Simulation summary

crystal & symmetry & theory & real relative permittivity (n² − k²) at 633 nm & imaginary part of the relative permittivity at 633 nm \\
\hline
Co$_2$NiSb$_6$ & P$\bar{3}$1m & r²SCAN & 3.6 & 41 \\
ScRhSn$_4$ & I4/mcm & r²SCAN & 2.2 & 24 \\
La$_3$Pt$_2$AuIn$_3$ & P$\bar{6}$2m & r²SCAN & -5.8 & 18 \\
TiAg$_2$Zn$_4$ & Cmmm & r²SCAN & -7.6 & 35 \\
BaAlAs$_2$ & Immm & r²SCAN+rVV10 & 6.6 & 5.0 \\
Sc$_3$Ni$_2$ & P$\bar{3}$m1 & r²SCAN & 0.71 & 14 \\
Sc$_5$Mg$_4$Ti & P4/mmm & r²SCAN & -5.7 & 15 \\
Sr$_2$CoHfO$_6$ & P4/mmm & r²SCAN+U & 5.2 & 5.1 \\
Rh$_5$AgGa$_4$ & P4/mmm & r²SCAN & 0.10 & 17 \\
Sc6Pt5Ag & Immm & r²SCAN & -5.9 & 6.0 \\
La$_3$Ru$_3$Ga & Cmcm & r²SCAN & 1.8 & 27 \\
Mg$_2$VRh$_3$ & Cmmm & r²SCAN & 7.3 & 30 \\